DFT results

| crystal | space group | method | result |
|---|---|---|---|
| Al7Ti3 | C2/m, no. 12 | GGA-PBEsol | volume of the conventional unit cell (Z = 2) 311.6 Å³; volume per atom 15.58 Å³ |
| Al3In2P2Sb3 | Imm2, no. 44 | GGA-PBEsol | conventional cell volume 546.2 Å³; number of atoms in the cell 20 |
| CaGeN2 | Pna21 | r²SCAN | unit-cell volume (Z = 4) 217.0 Å³ |
| BaS4Se2Ta2 | Cm, no. 8 | HSE | unit-cell volume (18 atoms) 502.4 Å³ |
| GeTaTi | P-62m, no. 189 | GGA-PBEsol | unit-cell volume 143.6 Å³; number of atoms in the cell 9 |
| MoNi2O6 | P42/mnm, no. 136 | PBE+U | conventional cell volume (18 atoms) 189.7 Å³ |
| Ga2MgS3Te | P1, no. 1 | DFT-LDA | cell volume V (Z = 1) 164.6 Å³ |
| Sr3SnI2 | Immm | r²SCAN+rVV10 | conventional cell volume 477.1 Å³; number of atoms in the cell 12; volume per atom 39.76 Å³ |
| platinum ditelluride | P-3m1, no. 164 | DFT-LDA | conventional cell volume 71.41 Å³; number of atoms in the cell 3 |
| Ga4ScV2 | I4/mmm, no. 139 | r²SCAN+SOC | conventional cell volume (14 atoms) 214.2 Å³; volume per atom 15.30 Å³ |
| AuF12Sb2Xe2 | P-1, no. 2 | r²SCAN+rVV10 | unit-cell volume (Z = 1) 299.2 Å³ |
| Cl4Cs2F2Ge | I4/mmm, no. 139 | HSE | unit cell volume (Z = 2) 531.8 Å³; volume per atom 29.54 Å³ |